First-principles data

Sb2 Se4 Sr1 (#63) by r2SCAN+rVV10 => conventional cell volume 778.4 Å³, number of formula units Z 4, volume per atom 27.80 Å³